First-principles data

Formula	Symmetry	experiment	Functional	Remark	Enthalpy of formation [eV atom⁻¹]
Fe5CoB2	Pmn2_1	-	DFT (r2SCAN)	-	-0.13
Hg3ZrS2Cl6	P-3m1	-	r2SCAN+rVV10	-	-1.25
Ra2BaIrO6	R-3	-	DFT (r2SCAN)	-	-2.19
Mg2AsN3	Cmc2_1	-	rev-vdW-DF2	-	-0.61
Cs2ZrSnTe4	P2/m	-	r2SCAN+rVV10	-	-1.00
SrZn2Sb2	Amm2	-	r2SCAN+rVV10	-	-0.53
ordered HfSnSe2.5S1.5	Cm	-	rVV10	-	-0.90
K2Zn3S4	Ibam	-	DFT (r2SCAN)	-	-1.15
PS2F	Pnna	-	r2SCAN+rVV10	-	-0.90
Gd3AlS6	Cmc2_1	-	DFT (r2SCAN)	-	-2.10
Pt3BiSb2	Cmcm	-	r2SCAN+rVV10+SOC	doubtful: it includes the strain energy of another functional's geometry	-0.30
Ru2AgGa4	I4/mmm	-	r2SCAN+SOC	-	-0.14
SnV16S24	P-1	-	DFT (PBEsol)	-	-1.05
BiSbF	P2_1/m	-	r2SCAN+rVV10	-	-1.08
K2MoCl4Br2	I4/mmm	-	hybrid DFT (HSE06)	-	-1.47
ScMn6Sn6	P6/mmm	-	DFT (r2SCAN)	-	-0.15
delta-TaN	Fm-3m	TaN (hexagonal): formation enthalpy = -251 kJ/mol (298 K)	r2SCAN+D3	-	-1.03
CaHgBr2	R-3m	-	DFT-LDA	doubtful: it includes the strain energy of another functional's geometry	-1.61
Y2MgTe4	Fd-3m	-	DFT (r2SCAN)	-	-1.51
Sc3Sb2	R-3m	-	OFR2	-	-0.71
SnSbP2	R-3m	-	DFT (r2SCAN)	-	0.09
Ti3Ag3Pt2	R-3m	-	DFT (r2SCAN)	-	-0.21
Sc2GeBr2	R-3m	-	r2SCAN+D3(BJ)	-	-1.66
Mg4SSe2Te	I-42m	-	DFT (r2SCAN)	-	-1.40
Si2S3O	C2	-	MACE-MPA-0 (machine-learned potential)	-	-1.13
TiV3C2N2	I4/mmm	-	DFT (PBEsol)	-	-1.02
Au3VS3Se	R3m	-	vdW-DF3-opt1	-	-0.27
NpPd5Al2	I4/mmm	-	DFT (r2SCAN)	not the ground state	-0.82
Ca2Rh5B2Bi	P4/mbm	-	DFT (r2SCAN)	-	-0.56
Hf2PdAs4	P-4m2	-	DFT (r2SCAN)	-	-0.76
HfTaN3	Pba2	-	DFT (r2SCAN)	-	-1.58
Hf2Ti3RhSb3	P6_3/mcm	-	DFT (PBEsol)	-	-0.54